HSE06 run on Au4SiP8 (space group I41/a) finished: calculated E_gap = 1.23 eV
HSE06 run on Mg0.125Zn0.875Al2O4 (space group Fd-3m), random solid solution finished: calculated E_gap = 6.10 eV
r2SCAN run on PbCu2(SeO3)2Br2 (space group Cmcm) finished: calculated E_gap = 1.23 eV
HSE06 run on CsKNa2S2 (space group P4mm) finished: calculated E_gap = 3.38 eV
HSE06 run on InSb0.378P0.622 (space group F-43m), random solid solution finished: calculated E_gap = 0.71 eV
HSE06 run on MgIn2HfO6 (space group R3), -4.5% [11-20] uniaxial strain, lateral dimensions fixed finished: calculated E_gap = 4.46 eV
HSE06 run on Li2SnGeBr6 (space group R3) finished: calculated E_gap = 3.19 eV
r2SCAN run on Ti3Co4Zn (space group R-3m) finished: calculated E_gap = 0.00 eV